Simulation summary

1. Cu$_{2}$MgSnTe$_{4}$ (space group #121), copper-on-magnesium antisite, in the growth that favours it most: r2SCAN+rVV10 with HSE06 band edges formation energy at the VBM for charge state 0 0.34 eV, formation energy at the VBM for charge state -1 0.46 eV
2. Ra$_{2}$In$_{2}$O$_{5}$ (space group #46), indium-site vanadium, site 4b at 0.25 0.56 0.02, in the growth that favours it most: r2SCAN with HSE06 band edges (remark: further charges may be stable) formation energy at the VBM for charge state +2 -3.15 eV, formation energy at the VBM for charge state +1 -1.59 eV
3. Ag3VSe3S (space group R3m), Fe on V's site, in the growth that favours it most: r2SCAN+rVV10 with HSE06 band edges formation energy at the VBM for charge state 0 1.20 eV, formation energy at the VBM for charge state -1 1.68 eV, formation energy at the VBM for charge state -2 2.79 eV
4. CuAu-I ordered In$_{0.5}$Ga$_{0.5}$As (space group #115), indium-site cerium, in the growth that favours it most: r2SCAN+rVV10 with HSE06 band edges formation energy at the VBM for charge state +2 3.06 eV, formation energy at the VBM for charge state +1 2.39 eV, formation energy at the VBM for charge state 0 2.45 eV
5. KAgHfTe$_{2}$Se (space group #11), tellurium-on-selenium antisite, in the growth that favours it most: r2SCAN+rVV10 with HSE06 band edges formation energy at the VBM for charge state 0 0.19 eV
6. ilmenite-type CaSnO$_{3}$, vacancy on the tin sublattice, in the growth that favours it most: r2SCAN with HSE06 band edges formation energy at the VBM for charge state +3 3.82 eV, formation energy at the VBM for charge state +1 5.30 eV, formation energy at the VBM for charge state 0 7.24 eV, formation energy at the VBM for charge state -3 14.67 eV, formation energy at the VBM for charge state -4 18.38 eV
7. RuSbS (space group P21/c), Sb vacancy, in the growth that favours it most: r2SCAN with HSE06 band edges formation energy at the VBM for charge state 0 3.10 eV, formation energy at the VBM for charge state -1 3.65 eV, formation energy at the VBM for charge state -2 4.73 eV
8. alpha-TeO$_{2}$, tellurium-site tin, in the growth that favours it most: r2SCAN with HSE06 band edges (remark: further charges may be stable) formation energy at the VBM for charge state 0 2.27 eV, formation energy at the VBM for charge state -1 4.53 eV, formation energy at the VBM for charge state -2 6.88 eV
9. Li$_{5}$NbO$_{5}$ (space group #12), vacancy on the oxygen sublattice, site 4i at 0.16 0 0.82, in the growth that favours it most: r2SCAN with HSE06 band edges (remark: further charges may be stable) formation energy at the VBM for charge state +2 -6.42 eV, formation energy at the VBM for charge state +1 -2.60 eV, formation energy at the VBM for charge state 0 1.85 eV
10. olivine-type Mg$_{2}$GeSe$_{4}$, germanium interstitial, in the growth that favours it most: r2SCAN with HSE06 band edges (remark: further charges may be stable) formation energy at the VBM for charge state -2 7.43 eV, formation energy at the VBM for charge state -3 9.50 eV, formation energy at the VBM for charge state -4 12.22 eV
11. MgZnSe2 (space group P3m1), interstitial Se, in the growth that favours it most: r2SCAN+rVV10 with HSE06 band edges formation energy at the VBM for charge state +2 0.67 eV, formation energy at the VBM for charge state +1 0.91 eV, formation energy at the VBM for charge state 0 1.46 eV, formation energy at the VBM for charge state -2 6.66 eV
12. zinc-blende GeSi (space group F-43m), Sr on Ge's site, in the growth that favours it most: r2SCAN with HSE06 band edges (remark: further charges may be stable) formation energy at the VBM for charge state 0 4.59 eV, formation energy at the VBM for charge state -1 5.24 eV, formation energy at the VBM for charge state -2 6.29 eV
13. Ag$_{3}$Cu$_{3}$P$_{2}$S$_{8}$ (space group #1), vacancy on the copper sublattice, site 1a at 0.49 0.86 0.75, in the growth that favours it most: r2SCAN with HSE06 band edges formation energy at the VBM for charge state 0 0.40 eV, formation energy at the VBM for charge state -1 0.53 eV
14. Sb2F7 (space group P21/m), F vacancy, site 2e at 0.85 0.25 0.79, in the growth that favours it most: r2SCAN+rVV10 with HSE06 band edges (remark: further charges may be stable; From another starting structure this defect rearranged the whole cell, so a lower form exists, its energies are upper limits, and its levels may be wrong) formation energy at the VBM for charge state +1 -1.73 eV
15. orthorhombic Sc$_{2}$Mo$_{3}$O$_{12}$, molybdenum-on-scandium antisite, in the growth that favours it most: r2SCAN with HSE06 band edges (remark: further charges may be stable) formation energy at the VBM for charge state +3 -6.90 eV, formation energy at the VBM for charge state +2 -5.05 eV, formation energy at the VBM for charge state +1 -2.58 eV, formation energy at the VBM for charge state 0 0.59 eV
16. Bi$_{4}$In$_{2}$S$_{9}$ (space group #165), bismuth-on-indium antisite, in the growth that favours it most: r2SCAN+rVV10 with HSE06 band edges (remark: further charges may be stable) formation energy at the VBM for charge state 0 -0.05 eV
17. GaPoBr (space group #14), gallium-site neodymium, in the growth that favours it most: r2SCAN+rVV10 with HSE06 band edges formation energy at the VBM for charge state +2 2.18 eV, formation energy at the VBM for charge state +1 1.82 eV, formation energy at the VBM for charge state 0 2.04 eV
18. Cu2MgSiS4 (space group Pmn21), Cu on Mg's site, in the growth that favours it most: r2SCAN with HSE06 band edges formation energy at the VBM for charge state 0 0.95 eV, formation energy at the VBM for charge state -1 1.14 eV
19. MgSnAsP (space group #24), magnesium-site aluminum, in the growth that favours it most: r2SCAN+rVV10 with HSE06 band edges formation energy at the VBM for charge state +1 -0.53 eV, formation energy at the VBM for charge state 0 1.17 eV, formation energy at the VBM for charge state -1 3.25 eV
20. In$_{3}$(PO$_{4}$)$_{2}$ (space group #220), oxygen-site chlorine, site 48e at 0.04 0.38 0.13, in the growth that favours it most: r2SCAN with HSE06 band edges formation energy at the VBM for charge state +1 -0.60 eV, formation energy at the VBM for charge state -1 5.19 eV
21. 3R-WS$_{2}$, hydrogen at an interstitial site, in the growth that favours it most: r2SCAN+rVV10 with HSE06 band edges formation energy at the VBM for charge state +1 1.48 eV, formation energy at the VBM for charge state 0 2.59 eV, formation energy at the VBM for charge state -1 3.88 eV
22. wurtzite-stannite Cu$_{2}$CdSiSe$_{4}$, copper-site magnesium, in the growth that favours it most: r2SCAN with HSE06 band edges (remark: further charges may be stable) formation energy at the VBM for charge state +1 -0.08 eV, formation energy at the VBM for charge state 0 1.47 eV
23. BaTa2O6 (space group P-31m), C on O's site, in the growth that favours it most: r2SCAN with HSE06 band edges (remark: further charges may be stable) formation energy at the VBM for charge state +1 1.75 eV, formation energy at the VBM for charge state 0 4.92 eV, formation energy at the VBM for charge state -1 7.98 eV
24. ordered In$_{0.25}$Ga$_{0.75}$N (space group #8), nitrogen interstitial, in equilibrium with the phases into which the crystal would decompose: r2SCAN with HSE06 band edges formation energy at the VBM for charge state +2 1.66 eV, formation energy at the VBM for charge state +1 1.97 eV, formation energy at the VBM for charge state 0 3.71 eV, formation energy at the VBM for charge state -1 5.95 eV